1. rhombohedral CdPtF<sub>6</sub> (cadmium platinum fluoride) (space group R-3), electrons: r2SCAN + spin-orbit coupling Seebeck coefficient at 900 K and a carrier concentration of 1e+18 cm⁻³ -822 μV/K, Seebeck coefficient at 900 K and a carrier concentration of 1e+19 cm⁻³ -624 μV/K, Seebeck coefficient at 900 K and a carrier concentration of 1e+20 cm⁻³ -425 μV/K, Seebeck coefficient at 900 K and a carrier concentration of 1e+21 cm⁻³ -228 μV/K
2. tetragonal YbClF (space group P4/nmm), electrons: HSE06 + spin-orbit coupling Seebeck coefficient at 600 K and a carrier concentration of 1e+18 cm⁻³ -505 μV/K, Seebeck coefficient at 600 K and a carrier concentration of 1e+19 cm⁻³ -309 μV/K, Seebeck coefficient at 600 K and a carrier concentration of 1e+20 cm⁻³ -136 μV/K
3. Y2CoPdC (space group P4/mmm), -1% biaxial strain in the (001) plane: SevenNet-0 (machine-learned potential) volume 17.5 A^3/atom
4. orthorhombic CoAsS (space group Pmn2<sub>1</sub>): r2SCAN + spin-orbit coupling (remark: The undoped crystal's own electrons and holes change the coefficient by 10 μV/K or more up to 10¹⁹ per cm³ at 300 K, up to 10²⁰ at 600 K and up to 10²⁰ at 900 K, and the second set's often at heavier doping and lower temperature too. Those values hang on the gap, and on giving electrons and holes the same relaxation time. r2SCAN usually makes a gap too narrow. HSE06 gives these bands a gap of 0.78 eV) undoped electrical conductivity over relaxation time along the c axis at 300 K 0.35 ×10¹⁸ per Ω m s, undoped electrical conductivity over relaxation time along the c axis at 600 K 2.0 ×10¹⁸ per Ω m s, undoped electrical conductivity over relaxation time along the c axis at 900 K 4.7 ×10¹⁸ per Ω m s
5. Ho2Ni3B6 (space group Cmmm): r2SCAN hyperbolic window width 0.00 eV, average interband contribution to Im(ε) in the 800–2500 nm range 36
6. Ba2Ag (space group I4/mcm), on the lattice of Ca2Ag: HSE06 lowest optical phonon frequency at Γ (imaginary shown as negative) -27.65 cm-1
7. cubic Ge (100)/tetragonal ZnSiAs<sub>2</sub> (100) interface, lattice match 3: HSE06 (remark: this method missed its lab check) ΔE<sub>v</sub> (film relative to the substrate) 0.88 eV, ΔE<sub>c</sub> (film relative to the substrate) -0.10 eV
8. tetragonal Sr<sub>2</sub>MnF<sub>6</sub> (strontium manganese fluoride) (space group P4<sub>2</sub>/mnm): r2SCAN+U energy above the ground-state hull 104 meV per atom, mass density 3.71 g/cm3
9. tetragonal Nb<sub>5</sub>Cr<sub>4</sub>Fe intermetallic (space group P4/mmm): r2SCAN interband ε<sub>2</sub> at 3 eV 26, interband ε<sub>2</sub> at 5 eV 17
10. monoclinic Sr<sub>2</sub>Ca<sub>2</sub>Ni<sub>3</sub>C<sub>5</sub> (strontium calcium nickel carbide) (space group C2/m): r2SCAN C11 128 GPa, C12 36.6 GPa, C13 92.3 GPa, C22 158 GPa, C23 39.3 GPa, C33 108 GPa
11. hexagonal CuRhO<sub>2</sub> (copper rhodium oxide) (space group P6<sub>3</sub>/mmc), at T = 300 K: r2SCAN a-axis lattice thermal conductivity of a single 100 nm grain 34 W/m·K, b-axis lattice thermal conductivity of a single 100 nm grain 34 W/m·K, κ<sub>L</sub> along c in a single 100 nm grain 36 W/m·K
12. K2PdBr4 (space group P4/mmm), (111) surface, ending in Br over K2PdBr2, from the bulk band edges: r2SCAN+rVV10 surface electron affinity χ 4.83 eV
13. rhombohedral CdZrN<sub>2</sub> (cadmium zirconium nitride) (space group R-3m): AM05 lowest optical phonon frequency at Γ (imaginary shown as negative) 71.44 cm-1
14. hexagonal Cs<sub>3</sub>K intermetallic (space group P6<sub>3</sub>/mmc), (11-22) facet: r2SCAN+rVV10 (remark: perhaps lowered by a distortion) specific surface energy 0.11 J/m^2
15. orthorhombic SrYAuSe<sub>3</sub> (strontium yttrium gold selenide) (space group Pnma): r2SCAN+rVV10 energy above the ground-state hull 50 meV per atom, atomization energy per atom 4.73 eV atom⁻¹, mass density 6.75 g/cm3, SOC-corrected formation energy -1.691 eV atom⁻¹
16. Sc3ZrCo (space group C2/m): r2SCAN E<sub>f</sub> -0.04 eV atom⁻¹